Computed values

BScN2 [P-4m2, no. 115]
functional: DFT-PBEsol
cell volume: 38.20 Å³
number of atoms in the cell: 4

Tm5Pb3Ge [C2/m, no. 12]
functional: DFT-r2SCAN
cell volume: 970.2 Å³
number of formula units Z: 4
volume per atom: 26.95 Å³

V3Cr2Mn [P4/mmm, no. 123]
functional: DFT-r2SCAN
cell volume: 76.38 Å³
number of atoms in the cell: 6

Rb2AuCuO2 [C2/m]
functional: DFT-PBE
cell volume: 327.8 Å³
number of formula units Z: 2